| crystal | space group | system | method | remark | result |
|---|---|---|---|---|---|
| wurtzite-stannite Cu2MgSiS4 | - | N_S defect, Wyck. 2a, frac. coords. 0 0.7 0.34 | DD-RSH-CAM | further charges may be stable | (0/−1) acceptor level above the valence band 1.61 eV; (0/−1) acceptor level below the conduction band 2.22 eV |
| As3 Co2 Na1 O10 | P-1, #2 | - | r2SCAN+U shifted to the HSE06 gap | - | energy at which direct absorption first reaches 1 per micrometre 4.41 eV; calculated excess of the optical onset over the energy gap 0.90 eV; energy at which direct absorption first reaches 10 per micrometre 5.33 eV; direct optical absorption coefficient α at λ = 589 nm 0.00 per μm; maximum theoretical PV efficiency for a 0.5-micrometer-thick absorber (direct absorption only) 0.1 % |
| mu-Nb6Ni7 | - | - | r²SCAN | - | avg. Bader charge (Nb) 0.72 e; avg. Bader charge (Ni) -0.61 e |
| C15 ScIr2 | Fd-3m, #227 | - | PBEsol | - | bulk modulus B 239 GPa |
| Ba6Ge2Br3Cl | C2/m | - | r2SCAN+rVV10 | - | size of the Cl NMR quadrupolar coupling CQ 4.46 MHz; maximum chlorine nuclear quadrupole resonance (NQR) frequency 2.27 MHz |
| Be2Hg4TeSe5 | Cm | -4.5% biaxial strain in the (001) plane, other dimensions held | PET-OMAD-S+D3(BJ) (machine-learned potential) | - | elastic strain energy 45.89 meV/atom; average in-plane stress (tensile positive) -7.440 GPa |
| CdBeSe2 | I-42d | - | r²SCAN | - | dimensionless Fröhlich coupling strength for electrons 0.535; e⁻ polaron binding energy 17 meV; effective mass of the electron polaron 0.20 m0; Frohlich coupling strength for holes 0.904; polaron binding energy for holes 30 meV |
| Al1 Co1 Ir1 V1 (110) | F-43m, #216 | 8.3-Å-thick slab | PBEsol | - | magnetic moment 0.05 μ_B/atom |
| B2 Co3 La1 | P6/mmm, #191 | - | r²SCAN | - | largest sphere-integrated spin magnetic moment 0.72 Bohr magnetons |
| Ca1 P1 Rh1 | P4_2/mmc, #131 | - | LDA | doubtful: it includes the strain energy of another functional's geometry | ΔEf -0.47 eV/atom |
| bixbyite In2O3 | Ia-3 | interstitial F | HSE06 | F_i can rearrange into a lower defect | net magnetic moment of the defect with charge 0 1 Bohr magnetons; net magnetic moment of the defect with charge -1 0 Bohr magnetons |
| Al1 Nb3 O6 | P6_322, #182 | - | r2SCANh | - | mean atomic volume 10.9 Å³ per atom |
| Nb1 Pt3 Zn2 | P4/mmm, #123 | - | r²SCAN | - | DOS at EF 0.35 per eV per atom |
| Ba1 Mn1 O7 P2 | P-1, #2 | - | PBEsol | - | highest spin moment of any atom 4.027 Bohr magnetons |
| As1 Ni1 V1 | P-62m, #189 | - | r²SCAN | - | unscreened plasma frequency 1.69 eV; rms Fermi velocity ⟨v_F²⟩^(1/2) 1.31 ×10⁵ m/s; bulk resistivity × electron mean free path 24.5 ×10⁻¹⁶ Ω m²; smallest principal plasma frequency 1.08 eV; max. plasma freq. 2.50 eV; product of resistivity and electron mean free path along the most favourable axis 11.5 ×10⁻¹⁶ Ω m² |
| Pd2 Si1 Zn1 | Cmcm, #63 | - | r²SCAN | - | Vzz at the Pd nucleus -1.93 ×10²¹ V/m²; (Vxx − Vyy)/Vzz at the Pd site 0.15; size of the Pd NMR quadrupolar coupling CQ 30.8 MHz; maximum palladium nuclear quadrupole resonance (NQR) frequency 9.19 MHz; Vzz at the Zn nucleus 1.85 ×10²¹ V/m²; (Vxx − Vyy)/Vzz at the Zn site 0.94 |
| Cu2 Y1 | Imma, #74 | - | r²SCAN | - | elastic modulus c11 135 GPa; elastic modulus c12 64.3 GPa; elastic modulus c13 94.8 GPa; elastic modulus c22 110 GPa; elastic modulus c23 60.9 GPa; elastic modulus c33 123 GPa |
| Sc4NiAu3 | P4/mmm | - | r²SCAN | - | Sc 3d orbital occupancy per atom 1.9; normalized first moment of the occupied Sc 3d projected density of states about EF -2.34 eV; Ni 3d orbital occupancy per atom 8.9; normalized first moment of the occupied Ni 3d projected density of states about EF -1.98 eV; Au 5d orbital occupancy per atom 9.6; normalized first moment of the occupied Au 5d projected density of states about EF -5.26 eV |
| B1 Li1 Se2 | I-42d, #122 | uniaxial strain ∥ [001]: -1% | DD-r2SCANH | - | lowest photon energy hν with α ≥ 10 μm⁻¹ 5.034 eV; reflectance at 589 nm 17.50 %; n at 589 nm 2.439; extinction coefficient κ (λ = 589 nm) 0.000; n at 193 nm 3.131; extinction coefficient κ (λ = 193 nm) 1.608 |
| Cu1 F6 Mg1 Ni1 | P4_2nm, #102 | - | r2SCAN+U | - | E_above_hull 16 meV/atom; mass density 4.35 g/cm3 |
| B6 Ba6 O18 Sr1 Zr1 | R-3, #148 | Li_Sr defect | r2SCAN with HSE06 band edges | further charges may be stable | number of unpaired electrons in the 0 charge state 1; number of unpaired electrons in the -1 charge state 0.00 |
| Bi1 Mg1 O5 V1 | P2_1/c, #14 | F_O defect, at (0.24, 0.03, 0.98) on a 4e lattice site | r2SCAN with HSE06 band edges | further charges may be stable | zero-phonon line energy E_ZPL for capture of a hole by the defect with charge 0 3.07 eV; relaxation energy E_rel (hole capture, initial charge 0) 1.06 eV; mean phonon energy Eph for capture of a hole by the 0 charge state 65 meV; Huang–Rhys factor (lower bound) for hole capture in the 0 charge state 16.3; classical NMP hole-capture barrier (initial charge state 0) 0.94 eV; peak photon energy emitted if hole capture by the 0 charge state is radiative 2.00 eV |
| Ag2 Br9 Ca1 Rb3 | P-3m1, #164 | - | r2SCAN+rVV10 | - | DOS at EF 0.26 per eV per atom |
| Ac2Ni2In | Cmmm | - | r²SCAN | - | unscreened plasma frequency 3.94 eV; rms Fermi velocity ⟨v_F²⟩^(1/2) 4.83 ×10⁵ m/s; bulk resistivity × electron mean free path 16.1 ×10⁻¹⁶ Ω m²; smallest principal plasma frequency 2.83 eV; max. plasma freq. 4.62 eV; product of resistivity and electron mean free path along the most favourable axis 11.7 ×10⁻¹⁶ Ω m² |